{"compound": "Mg3Pd3AgZn2", "space_group": "P-62m", "method": "r²SCAN", "unscreened Drude ħω_p [eV]": 5.97, "lowest bare plasma energy over all polarisations [eV]": 5.56, "lowest plasmon energy [eV]": 11.02, "negative of the ratio of the real to the imaginary part of the permittivity at 633 nm": 0.56, "fraction of incident sunlight absorbed by an opaque specimen [%]": 29, "daylight transmission at 10 nm thickness [%]": 31}
{"compound": "RbNa4Br5", "space_group": "C2/m", "method": "r2SCAN+rVV10", "E_hull [meV atom⁻¹]": 29, "atomisation energy per atom [eV per atom]": 3.09, "mass per unit volume [g/cc]": 3.37}
{"compound": "Cs₂ZnPo₂", "space_group": "Ibam, orthorhombic", "method": "r2SCAN+rVV10", "cesium electric field gradient (Vzz) [×10²¹ V/m²]": 3.54, "η of the EFG at Cs": 1, "Cs quadrupolar coupling constant CQ (absolute value) [MHz]": 0.293, "highest Cs NQR frequency [MHz]": 0.056, "zinc electric field gradient (Vzz) [×10²¹ V/m²]": 0.78, "η of the EFG at Zn": 0.74}
{"compound": "TcPoF6", "space_group": "C2/m", "method": "r2SCAN+rVV10", "E_hull [meV atom⁻¹]": 130, "atomisation energy per atom [eV per atom]": 3.92, "mass per unit volume [g/cc]": 5.63, "spin-orbit-corrected formation energy per atom [eV per atom]": -2.178}